Computed values

Calculations on the Dy/InGaP2 (110) contact with r2SCAN with HSE06 band edges (remark: this method failed a lab check: a barrier's change between two contacts on one III–V crystal; this method failed a lab check: a barrier's change between two nitrides or other such compounds on Si or Ge; 4f levels left out) yield a Schottky barrier to the conduction band of 1.10 eV and a Schottky barrier to the valence band of 0.637 eV. Calculations on Fm-3m Pt(100) on Fm-3m MgO(100) with r2SCAN+rVV10 with HSE06 band edges (remark: this method failed a lab check: a barrier's change between two metals on one substrate) yield a Schottky barrier to the conduction band of 4.30 eV and a Schottky barrier to the valence band of 2.39 eV.